{"formula": "(0001) Al₂Ga₂Co₃ surface", "sg": "R-3m", "case": "12.8 Å film", "xc": "PBEsol+DMFT", "electronic specific heat coefficient C_el/T [mJ/(mol K²)]": 19.642}
{"formula": "ilmenite-type NiMnO3", "sg": "R-3", "xc": "r2SCAN+U, quasi-harmonic to first order, at constant pressure, with the electrons' part, if any", "r2SCAN+U isobaric heat capacity at 300 K [J/(mol K)]": 90.5}
{"formula": "CaBi4S7", "sg": "Cm", "case": "temperature: 300", "xc": "PET-MAD, anharmonic (SCPH), at 300 K, on a structure that the potential relaxed and DFT didn't", "S_vib (300 K, SCPH, MLIP) [J/(mol K)]": 454}
{"formula": "GaCoFeV", "sg": "F-43m", "xc": "PBEsol+DMFT", "electronic specific heat coefficient C_el/T [mJ/(mol K²)]": 26.516}
{"formula": "CuNiRhS4", "sg": "Imma", "xc": "DFT (r2SCAN)", "energy above the convex hull [meV atom⁻¹]": 0.0, "cohesive energy [eV/atom]": 4.20, "N(E_F) [per eV per atom]": 0.31, "bare Sommerfeld coefficient [mJ/(mol K²)]": 5.11, "crystal density [g/cm^3]": 5.18}
{"formula": "Mn2AlB2 MAB phase", "sg": "Cmmm", "case": "+2% uniaxial strain along [100]", "xc": "PBEsol+DMFT", "electronic specific heat coefficient C_el/T [mJ/(mol K²)]": 18.365}
{"formula": "stannite-type CdCu₂SiTe₄", "xc": "r2SCAN+rVV10, harmonic", "r2SCAN first phonon gap ω_top/ω_bottom (no gap = 1)": 1.8, "zero-point vibrational energy (ZPVE) from the r2SCAN meta-GGA [meV atom⁻¹]": 26.2, "r²SCAN-calculated S_vib at 298 K [J/(mol K)]": 322.4}
{"formula": "In₄Au₂Nd", "sg": "Pnma", "xc": "DFT (r2SCAN)", "remark": "4f levels left out", "energy above the convex hull [meV atom⁻¹]": 12, "N(E_F) [per eV per atom]": 0.27, "bare Sommerfeld coefficient [mJ/(mol K²)]": 4.55, "crystal density [g/cm^3]": 10.26, "spin-orbit-corrected formation energy per atom [eV/atom]": -0.530}
{"formula": "ZnAuTi₂", "sg": "I4/mmm", "xc": "PBEsol+DMFT", "electronic specific heat coefficient C_el/T [mJ/(mol K²)]": 14.136}
{"formula": "Ga₂In₆Ba", "sg": "P4/mmm", "xc": "DFT (r2SCAN)", "energy above the convex hull [meV atom⁻¹]": 80, "cohesive energy [eV/atom]": 2.67, "N(E_F) [per eV per atom]": 0.49, "bare Sommerfeld coefficient [mJ/(mol K²)]": 10.44, "crystal density [g/cm^3]": 6.77}
{"formula": "Ir₃TiSc₂", "sg": "P4/mmm", "xc": "DFT (r2SCAN)", "energy above the convex hull [meV atom⁻¹]": 17, "cohesive energy [eV/atom]": 6.74, "N(E_F) [per eV per atom]": 0.42, "bare Sommerfeld coefficient [mJ/(mol K²)]": 5.94, "crystal density [g/cm^3]": 12.29, "spin-orbit-corrected formation energy per atom [eV/atom]": -1.038}
{"formula": "bulk PtBi", "xc": "DFT (r2SCAN)", "volume change on formation from the elements [%]": -11.7, "enthalpy of formation from the elements [kJ/mol]": -53.6, "signed distance to the convex hull of competing phases (negative if stable) [kJ/mol]": -13.6, "Young's modulus of elasticity [GPa]": 88.8, "bulk modulus [GPa]": 119, "shear modulus G [GPa]": 32}
{"formula": "NiCo₂Ir₁₂", "sg": "I4/m", "case": "+0.8% biaxial strain in the (001) plane", "xc": "PBEsol+DMFT", "electronic specific heat coefficient C_el/T [mJ/(mol K²)]": 61.32}
{"formula": "Mg5Ag12Al2", "sg": "C2/m", "xc": "DFT (r2SCAN)", "energy above the convex hull [meV atom⁻¹]": 52, "cohesive energy [eV/atom]": 2.74, "N(E_F) [per eV per atom]": 0.27, "bare Sommerfeld coefficient [mJ/(mol K²)]": 12.0, "crystal density [g/cm^3]": 7.17}
{"formula": "Ir₃Rh₃V₂", "sg": "Pmmm", "xc": "DFT (r2SCAN)", "energy above the convex hull [meV atom⁻¹]": 8, "cohesive energy [eV/atom]": 6.36, "N(E_F) [per eV per atom]": 0.45, "bare Sommerfeld coefficient [mJ/(mol K²)]": 8.48, "crystal density [g/cm^3]": 15.04, "spin-orbit-corrected formation energy per atom [eV/atom]": -0.483}
{"formula": "Ta₂CrSeS₅", "sg": "Cm", "xc": "r2SCAN+rVV10", "energy above the convex hull [meV atom⁻¹]": 72, "cohesive energy [eV/atom]": 5.30, "N(E_F) [per eV per atom]": 0.39, "bare Sommerfeld coefficient [mJ/(mol K²)]": 8.19, "crystal density [g/cm^3]": 6.17, "spin-orbit-corrected formation energy per atom [eV/atom]": -1.019}
{"formula": "Mn₂LaC₃", "sg": "Cmcm", "xc": "DFT (r2SCAN)", "energy above the convex hull [meV atom⁻¹]": 130, "cohesive energy [eV/atom]": 5.63, "N(E_F) [per eV per atom]": 0.25, "bare Sommerfeld coefficient [mJ/(mol K²)]": 3.48, "crystal density [g/cm^3]": 6.04}
{"formula": "hcp iron (Fe)", "sg": "P6₃/mmc", "xc": "DFT (r2SCAN)", "lowest q = 0 optical phonon frequency ν_opt (minus sign if imaginary) [cm⁻¹]": 245.2, "directionally averaged linear coefficient of thermal expansion (CTE) at 300 K [ppm/°C]": 7.457, "basal-plane linear expansion coefficient α_⊥ at 300 K [ppm/°C]": 6.109, "c-axis coefficient of thermal expansion (CTE) at 300 K [ppm/°C]": 10.15, "mode-averaged Grüneisen parameter at T = 300 K": 1.868, "constant-pressure heat capacity at 300 K [J/(mol K)]": 23.11, "measured": "Fe (Im-3m): linear thermal expansion coefficient 12 10⁻⁶/K (at STP), heat capacity 25.2 J/(mol K) (298 K); Fe (alpha, Im-3m): linear thermal expansion coefficient 11.7 10⁻⁶/K; Fe (bcc, Im-3m): linear thermal expansion coefficient 12 10⁻⁶/K (298 K), Grüneisen parameter 1.6 (298 K, from expansion, compressibility and heat capacity)"}
{"formula": "GaAuV", "sg": "C2/m", "xc": "DFT (r2SCAN)", "energy above the convex hull [meV atom⁻¹]": 0.0, "cohesive energy [eV/atom]": 3.90, "N(E_F) [per eV per atom]": 0.32, "bare Sommerfeld coefficient [mJ/(mol K²)]": 2.25, "crystal density [g/cm^3]": 11.21, "spin-orbit-corrected formation energy per atom [eV/atom]": -0.273}
{"formula": "CoAgAl6", "sg": "R3m", "xc": "PBEsol+DMFT", "electronic specific heat coefficient C_el/T [mJ/(mol K²)]": 15.720}
{"formula": "B2 RhTi", "sg": "Pm-3m", "xc": "PBEsol+DMFT", "electronic specific heat coefficient C_el/T [mJ/(mol K²)]": 7.960, "measured": "RhTi (phase not stated): Sommerfeld coefficient 4.92 mJ/(mol K²) (low-temperature specific heat)"}
{"formula": "Co₂HfBSi", "sg": "I4mm", "xc": "PBEsol+DMFT", "electronic specific heat coefficient C_el/T [mJ/(mol K²)]": 7.130}
{"formula": "Ni₄Mg₉Sc₁₁", "sg": "Cmmm", "xc": "DFT (r2SCAN)", "energy above the convex hull [meV atom⁻¹]": 11, "cohesive energy [eV/atom]": 3.45, "N(E_F) [per eV per atom]": 0.94, "bare Sommerfeld coefficient [mJ/(mol K²)]": 53.3, "crystal density [g/cm^3]": 3.18}
{"formula": "Y2CuAgSn2", "sg": "Pm", "xc": "DFT (r2SCAN)", "energy above the convex hull [meV atom⁻¹]": 32, "cohesive energy [eV/atom]": 4.23, "N(E_F) [per eV per atom]": 0.13, "bare Sommerfeld coefficient [mJ/(mol K²)]": 1.80, "crystal density [g/cm^3]": 6.82, "spin-orbit-corrected formation energy per atom [eV/atom]": -0.643}